DFT results

Rb2RhI2Br4 (Fmmm) | r²SCAN+rVV10 | DOS(EF) (with SOC) 0.45 per eV per atom
Ca2IrO4 (Cmmm) | r2SCAN | DOS(EF) (with SOC) 0.22 per eV per atom | spin-orbit-corrected cohesive energy E_coh 5.40 eV atom⁻¹
La2Mg4FePt (Amm2) | r2SCAN | DOS(EF) (with SOC) 0.50 per eV per atom | spin-orbit-corrected cohesive energy E_coh 3.35 eV atom⁻¹
CoTi4Te8 (C2/m) | r²SCAN+rVV10 | DOS(EF) (with SOC) 0.47 per eV per atom
TiP-type HfAs | r2SCAN | DOS(EF) (with SOC) 0.27 per eV per atom
Ta6VMn5 (Cmmm) | r2SCAN | DOS(EF) (with SOC) 0.41 per eV per atom | spin-orbit-corrected cohesive energy E_coh 5.59 eV atom⁻¹
Cs6TaP4 (P63mc) | r²SCAN+rVV10 | DOS(EF) (with SOC) 0.67 per eV per atom
Sr3Pt7Ga2 (R-3m) | r2SCAN | DOS(EF) (with SOC) 0.35 per eV per atom
Sr2RhAg3Sn4 (P-4m2) | r2SCAN | DOS(EF) (with SOC) 0.48 per eV per atom
NaI2 (C2/c) | r²SCAN+rVV10 | DOS(EF) (with SOC) 0.16 per eV per atom
TiFePt2 (P4/mmm) | r2SCAN | DOS(EF) (with SOC) 0.37 per eV per atom | spin-orbit-corrected cohesive energy E_coh 5.64 eV atom⁻¹
Ti6BTe2 (P-62m) | r2SCAN | DOS(EF) (with SOC) 1.08 per eV per atom
Ni15CuSb4 (P4/mmm) | r2SCAN | DOS(EF) (with SOC) 0.53 per eV per atom
Mn2Pd3Pt (Cmmm) | r2SCAN | DOS(EF) (with SOC) 0.37 per eV per atom
YAu2Si2 (I4/mmm) | r2SCAN | DOS(EF) (with SOC) 0.23 per eV per atom
TlCoMnSe3 (P21/m) | r2SCAN | DOS(EF) (with SOC) 0.18 per eV per atom
RuPt4 (R-3m) | r2SCAN | DOS(EF) (with SOC) 1.34 per eV per atom | spin-orbit-corrected cohesive energy E_coh 5.33 eV atom⁻¹
Ni4PtCu15 (P4/mmm) | r2SCAN | DOS(EF) (with SOC) 0.53 per eV per atom | spin-orbit-corrected cohesive energy E_coh 4.09 eV atom⁻¹
Hf4InGeN2 (P-6m2) | r2SCAN | DOS(EF) (with SOC) 0.36 per eV per atom
La4RhTe3 (P2/c) | r²SCAN+rVV10 | DOS(EF) (with SOC) 0.58 per eV per atom
Pd3Te2 (R32) | r2SCAN | DOS(EF) (with SOC) 0.34 per eV per atom
Mg8RhBi2 (C2/m) | r2SCAN | DOS(EF) (with SOC) 0.30 per eV per atom
HfFe3P2 (C2/m) | r2SCAN | DOS(EF) (with SOC) 0.37 per eV per atom | spin-orbit-corrected cohesive energy E_coh 5.07 eV atom⁻¹
AuMo6Te6 (C2/m) | r²SCAN+rVV10 | DOS(EF) (with SOC) 0.33 per eV per atom
Mo2Co3Ir3 (Pm) | r2SCAN | DOS(EF) (with SOC) 0.55 per eV per atom
C15 CaIr2 (Fd-3m) | r2SCAN | DOS(EF) (with SOC) 0.90 per eV per atom | spin-orbit-corrected cohesive energy E_coh 5.49 eV atom⁻¹
Sn2Mo15S19 (P63/m) | r2SCAN | DOS(EF) (with SOC) 0.42 per eV per atom
ZrMn2Pt9 (P4/mmm) | r2SCAN | DOS(EF) (with SOC) 0.74 per eV per atom | spin-orbit-corrected cohesive energy E_coh 5.55 eV atom⁻¹
HfPdAs (P-62m) | r2SCAN | DOS(EF) (with SOC) 0.55 per eV per atom
Ta2Ru6B (Fm-3m) | r2SCAN | DOS(EF) (with SOC) 0.63 per eV per atom | spin-orbit-corrected cohesive energy E_coh 6.80 eV atom⁻¹
Sc14MgHf (P4/mmm) | r2SCAN | DOS(EF) (with SOC) 1.11 per eV per atom | spin-orbit-corrected cohesive energy E_coh 3.92 eV atom⁻¹
HfPd6Pt5 (Immm) | r2SCAN | DOS(EF) (with SOC) 1.08 per eV per atom